* TaCrC in R-3m: DFT (r2SCAN) unit cell volume (hexagonal axes) 224.3 Å³, number of atoms in the cell 18
* Ba₂Nb₅O₉ in P4/mmm: DFT (r2SCAN) volume of the unit cell (16 atoms) 213.9 Å³, volume per atom 13.37 Å³
* Nb₂AsP in Pmc2₁: DFT (r2SCAN) cell volume (8 atoms) 138.8 Å³
* MoNi in P4/mmm: PET-OMat-S (machine-learned potential) cell volume (Z = 1) 26.24 Å³
* UNi5 in F-43m: rVV10 unit cell volume (24 atoms) 317.1 Å³
* MoRu₄Ga₃ in Im3̄m: DFT (r2SCAN) cell volume V (16 atoms) 221.0 Å³
* Li3SrMnN3 in R-3: DFT (r2SCAN) unit cell volume (hexagonal axes) 557.3 Å³, number of formula units Z 6
* beta-MgMoO₄: DFT (r2SCAN) cell volume V (Z = 8) 642.2 Å³
* Pb₂RuNbO₆ in P4/mmm: MACE-MPA-0 (machine-learned potential) unit cell volume (Z = 1) 135.3 Å³
* Rb2Pb2S3 in C2/m: DFT (LDA) unit cell volume 416.7 Å³, number of atoms in the cell 14
* In6P5As in Cm: optB88-vdW volume of the unit cell 658.1 Å³, number of atoms in the cell 24
* Al₂CrS₄ in I4̄: DFT (r2SCAN) volume of the unit cell 306.5 Å³, number of atoms in the cell 14, volume per atom 21.89 Å³